Calculated properties

Q: What does r²SCAN give for orthorhombic intermetallic InGa$_{2}$Sn (space group Pmmn)?
A: The 400–700 nm absorption cross section per volume of a sphere in water in the small-particle limit is 4.2 μm²/μm³ and the 700–1350 nm absorption cross section per volume of a sphere in water in the small-particle limit is 1.2 μm²/μm³.

Task: estimate the r²SCAN result for hexagonal Ti$_{3}$BBi (space group P6$_{3}$/mmc).
Answer: 400–700 nm absorption cross section per volume of a sphere in water in the small-particle limit 14 μm²/μm³ and 700–1350 nm absorption cross section per volume of a sphere in water in the small-particle limit 5.7 μm²/μm³

Q: What does r²SCAN give for MgPtIn4 (space group I4/mcm)?
A: The 400–700 nm absorption cross section per volume of a sphere in water in the small-particle limit is 10 μm²/μm³ and the 700–1350 nm absorption cross section per volume of a sphere in water in the small-particle limit is 4.3 μm²/μm³.

Q: What does r²SCAN give for orthorhombic yttrium ruthenium iridium boride (Y$_{2}$Ru$_{4}$IrB$_{4}$) (space group Fmmm)?
A: The 400–700 nm absorption cross section per volume of a sphere in water in the small-particle limit is 16 μm²/μm³ and the 700–1350 nm absorption cross section per volume of a sphere in water in the small-particle limit is 6.8 μm²/μm³.

Q: What does r²SCAN give for La2Zn3Al5 (space group Ibam)?
A: The 400–700 nm absorption cross section per volume of a sphere in water in the small-particle limit is 11 μm²/μm³ and the 700–1350 nm absorption cross section per volume of a sphere in water in the small-particle limit is 4.3 μm²/μm³.

Q: What does r²SCAN give for orthorhombic intermetallic BaMgPd$_{2}$In$_{4}$ (space group Amm2)?
A: The 400–700 nm absorption cross section per volume of a sphere in water in the small-particle limit is 18 μm²/μm³ and the 700–1350 nm absorption cross section per volume of a sphere in water in the small-particle limit is 4.3 μm²/μm³.

Task: estimate the r²SCAN result for orthorhombic intermetallic CaZn$_{7}$Al$_{5}$ (space group Imm2).
Answer: 400–700 nm absorption cross section per volume of a sphere in water in the small-particle limit 6.8 μm²/μm³ and 700–1350 nm absorption cross section per volume of a sphere in water in the small-particle limit 2.2 μm²/μm³

Task: estimate the r²SCAN result for tetragonal scandium cobalt rhodium carbide (ScCoRh$_{2}$C) (space group P4/mmm).
Answer: 400–700 nm absorption cross section per volume of a sphere in water in the small-particle limit 11 μm²/μm³ and 700–1350 nm absorption cross section per volume of a sphere in water in the small-particle limit 4.0 μm²/μm³

Task: estimate the r2SCAN+rVV10 result for monoclinic calcium gold antimonide (Ca$_{3}$Au$_{2}$Sb$_{2}$) (space group C2/m).
Answer: 400–700 nm absorption cross section per volume of a sphere in water in the small-particle limit 15 μm²/μm³ and 700–1350 nm absorption cross section per volume of a sphere in water in the small-particle limit 9.1 μm²/μm³

Q: What does r²SCAN give for orthorhombic intermetallic Zr$_{3}$Zn (space group Pmma)?
A: The 400–700 nm absorption cross section per volume of a sphere in water in the small-particle limit is 14 μm²/μm³ and the 700–1350 nm absorption cross section per volume of a sphere in water in the small-particle limit is 4.4 μm²/μm³.

Q: What does r²SCAN give for orthorhombic intermetallic La$_{2}$Pt$_{4}$Al$_{5}$ (space group Fmmm)?
A: The 400–700 nm absorption cross section per volume of a sphere in water in the small-particle limit is 19 μm²/μm³ and the 700–1350 nm absorption cross section per volume of a sphere in water in the small-particle limit is 6.8 μm²/μm³.

Q: What does r²SCAN give for Hf3Ge2P (space group Immm)?
A: The 400–700 nm absorption cross section per volume of a sphere in water in the small-particle limit is 11 μm²/μm³ and the 700–1350 nm absorption cross section per volume of a sphere in water in the small-particle limit is 6.8 μm²/μm³.

Q: What does r²SCAN give for tetragonal intermetallic Ti$_{2}$RhPt (space group P4/mmm)?
A: The 400–700 nm absorption cross section per volume of a sphere in water in the small-particle limit is 13 μm²/μm³ and the 700–1350 nm absorption cross section per volume of a sphere in water in the small-particle limit is 4.6 μm²/μm³.

Q: What does r²SCAN give for Sc3Pd2Si4 (space group C2/m)?
A: The 400–700 nm absorption cross section per volume of a sphere in water in the small-particle limit is 16 μm²/μm³ and the 700–1350 nm absorption cross section per volume of a sphere in water in the small-particle limit is 5.4 μm²/μm³.

Q: What does r2SCAN+rVV10 give for monoclinic intermetallic SrPtAuBi$_{2}$ (space group P2$_{1}$/m)?
A: The 400–700 nm absorption cross section per volume of a sphere in water in the small-particle limit is 17 μm²/μm³ and the 700–1350 nm absorption cross section per volume of a sphere in water in the small-particle limit is 6.5 μm²/μm³.

Task: estimate the r²SCAN result for orthorhombic intermetallic Sc$_{2}$MgIr$_{2}$ (space group Immm).
Answer: 400–700 nm absorption cross section per volume of a sphere in water in the small-particle limit 14 μm²/μm³ and 700–1350 nm absorption cross section per volume of a sphere in water in the small-particle limit 6.2 μm²/μm³

Task: estimate the r²SCAN result for orthorhombic intermetallic ZrRhPd (space group Cmmm).
Answer: 400–700 nm absorption cross section per volume of a sphere in water in the small-particle limit 8.8 μm²/μm³ and 700–1350 nm absorption cross section per volume of a sphere in water in the small-particle limit 3.3 μm²/μm³

Task: estimate the r²SCAN result for cubic intermetallic MnAgAu$_{2}$ (space group Fm$\bar{3}$m).
Answer: 400–700 nm absorption cross section per volume of a sphere in water in the small-particle limit 24 μm²/μm³ and 700–1350 nm absorption cross section per volume of a sphere in water in the small-particle limit 3.0 μm²/μm³

Q: What does r²SCAN give for Rh2In3 (space group P-3m1)?
A: The 400–700 nm absorption cross section per volume of a sphere in water in the small-particle limit is 24 μm²/μm³ and the 700–1350 nm absorption cross section per volume of a sphere in water in the small-particle limit is 7.6 μm²/μm³.

Q: What does r²SCAN give for tetragonal intermetallic RhPdGaAl (space group P4mm)?
A: The 400–700 nm absorption cross section per volume of a sphere in water in the small-particle limit is 22 μm²/μm³ and the 700–1350 nm absorption cross section per volume of a sphere in water in the small-particle limit is 7.7 μm²/μm³.

Q: What does r²SCAN give for orthorhombic intermetallic HfVFe (space group Imma)?
A: The 400–700 nm absorption cross section per volume of a sphere in water in the small-particle limit is 12 μm²/μm³ and the 700–1350 nm absorption cross section per volume of a sphere in water in the small-particle limit is 3.4 μm²/μm³.

Q: What does r²SCAN give for orthorhombic barium nickel germanide (BaNi$_{5}$Ge$_{2}$) (space group Immm)?
A: The 400–700 nm absorption cross section per volume of a sphere in water in the small-particle limit is 22 μm²/μm³ and the 700–1350 nm absorption cross section per volume of a sphere in water in the small-particle limit is 5.0 μm²/μm³.

Q: What does r²SCAN give for trigonal intermetallic Ba$_{2}$Ni$_{4}$InSn (space group P$\bar{3}$m1)?
A: The 400–700 nm absorption cross section per volume of a sphere in water in the small-particle limit is 27 μm²/μm³ and the 700–1350 nm absorption cross section per volume of a sphere in water in the small-particle limit is 8.1 μm²/μm³.

Task: estimate the r²SCAN result for orthorhombic zirconium palladium silicide (ZrPdSi) (space group Pnma).
Answer: 400–700 nm absorption cross section per volume of a sphere in water in the small-particle limit 13 μm²/μm³ and 700–1350 nm absorption cross section per volume of a sphere in water in the small-particle limit 3.4 μm²/μm³

Task: estimate the r²SCAN result for orthorhombic barium lanthanum copper silicide (BaLaCuSi$_{3}$) (space group Fmmm).
Answer: 400–700 nm absorption cross section per volume of a sphere in water in the small-particle limit 12 μm²/μm³ and 700–1350 nm absorption cross section per volume of a sphere in water in the small-particle limit 6.2 μm²/μm³

Q: What does r²SCAN give for orthorhombic iron aluminum silicide (Fe$_{6}$AlSi$_{5}$) (space group Immm)?
A: The 400–700 nm absorption cross section per volume of a sphere in water in the small-particle limit is 11 μm²/μm³ and the 700–1350 nm absorption cross section per volume of a sphere in water in the small-particle limit is 5.0 μm²/μm³.

Q: What does r²SCAN give for orthorhombic lanthanum iridium boride (LaIrB) (space group Cmce)?
A: The 400–700 nm absorption cross section per volume of a sphere in water in the small-particle limit is 13 μm²/μm³ and the 700–1350 nm absorption cross section per volume of a sphere in water in the small-particle limit is 7.3 μm²/μm³.

Q: What does r²SCAN give for tetragonal intermetallic Y$_{2}$ZnAl$_{2}$ (space group P4/mbm)?
A: The 400–700 nm absorption cross section per volume of a sphere in water in the small-particle limit is 16 μm²/μm³ and the 700–1350 nm absorption cross section per volume of a sphere in water in the small-particle limit is 5.1 μm²/μm³.

Q: What does r²SCAN give for hexagonal intermetallic Sr$_{5}$Al$_{6}$ (space group P$\bar{6}$m2)?
A: The 400–700 nm absorption cross section per volume of a sphere in water in the small-particle limit is 20 μm²/μm³ and the 700–1350 nm absorption cross section per volume of a sphere in water in the small-particle limit is 6.9 μm²/μm³.

Task: estimate the r²SCAN result for tetragonal lanthanum molybdenum nitride (LaMoN$_{3}$) (space group P4mm).
Answer: 400–700 nm absorption cross section per volume of a sphere in water in the small-particle limit 6.1 μm²/μm³ and 700–1350 nm absorption cross section per volume of a sphere in water in the small-particle limit 3.2 μm²/μm³

Task: estimate the r²SCAN result for tetragonal calcium silicide (CaSi$_{3}$) (space group I4/mmm).
Answer: 400–700 nm absorption cross section per volume of a sphere in water in the small-particle limit 12 μm²/μm³ and 700–1350 nm absorption cross section per volume of a sphere in water in the small-particle limit 3.9 μm²/μm³

Task: estimate the r²SCAN result for tetragonal intermetallic ScMg$_{2}$ (space group I4/mmm).
Answer: 400–700 nm absorption cross section per volume of a sphere in water in the small-particle limit 17 μm²/μm³ and 700–1350 nm absorption cross section per volume of a sphere in water in the small-particle limit 5.4 μm²/μm³